Simulation summary

CrZnN₂ (Pna2₁, no. 33) by r2SCAN -> square root of the a-axis mean-square displacement of N at 298 K 0.073 angstrom, root-mean-square displacement of nitrogen atoms along b at 298 K 0.072 angstrom, root mean square atomic displacement (N, ∥ c, 298 K) 0.073 angstrom
Mg(HSeO3)2 (P21/c) by r2SCAN -> square root of the a-axis mean-square displacement of Se at 298 K 0.099 angstrom, root-mean-square displacement of selenium atoms along b at 298 K 0.109 angstrom, root mean square atomic displacement (Se, ∥ c, 298 K) 0.100 angstrom, square root of the a-axis mean-square displacement of O at 298 K 0.119 angstrom, root-mean-square displacement of oxygen atoms along b at 298 K 0.129 angstrom, root mean square atomic displacement (O, ∥ c, 298 K) 0.124 angstrom
Na₂GeTeO₆ (P3̄1c, no. 163) by r2SCAN -> root mean square atomic displacement (Na, ∥ c, 298 K) 0.100 angstrom, rms displacement of Na perpendicular to c at 298 K 0.105 angstrom, root mean square atomic displacement (Ge, ∥ c, 298 K) 0.074 angstrom, rms displacement of Ge perpendicular to c at 298 K 0.062 angstrom, root mean square atomic displacement (Te, ∥ c, 298 K) 0.074 angstrom, rms displacement of Te perpendicular to c at 298 K 0.057 angstrom
Sr7Ru4O19 (C2/m) by r2SCAN -> square root of the a-axis mean-square displacement of O at 298 K 0.099 angstrom, root-mean-square displacement of oxygen atoms along b at 298 K 0.112 angstrom, root mean square atomic displacement (O, ∥ c, 298 K) 0.102 angstrom
PbInBr3 (P21/m) by r2SCAN+rVV10 -> square root of the a-axis mean-square displacement of Br at 298 K 0.193 angstrom, root-mean-square displacement of bromine atoms along b at 298 K 0.171 angstrom, root mean square atomic displacement (Br, ∥ c, 298 K) 0.196 angstrom
FeZrSi (Pnma, no. 62) by r2SCAN -> square root of the a-axis mean-square displacement of Zr at 298 K 0.060 angstrom, root-mean-square displacement of zirconium atoms along b at 298 K 0.059 angstrom, root mean square atomic displacement (Zr, ∥ c, 298 K) 0.060 angstrom, square root of the a-axis mean-square displacement of Fe at 298 K 0.066 angstrom, root-mean-square displacement of iron atoms along b at 298 K 0.074 angstrom, root mean square atomic displacement (Fe, ∥ c, 298 K) 0.063 angstrom
NbSe₃ (niobium triselenide) (P2₁/m, no. 11) by r2SCAN+rVV10 -> square root of the a-axis mean-square displacement of Nb at 298 K 0.079 angstrom, root-mean-square displacement of niobium atoms along b at 298 K 0.076 angstrom, root mean square atomic displacement (Nb, ∥ c, 298 K) 0.078 angstrom, square root of the a-axis mean-square displacement of Se at 298 K 0.090 angstrom, root-mean-square displacement of selenium atoms along b at 298 K 0.084 angstrom, root mean square atomic displacement (Se, ∥ c, 298 K) 0.089 angstrom
HfLaSbO₆ (P3̄1c, no. 163) by r2SCAN -> root mean square atomic displacement (O, ∥ c, 298 K) 0.091 angstrom, rms displacement of O perpendicular to c at 298 K 0.086 angstrom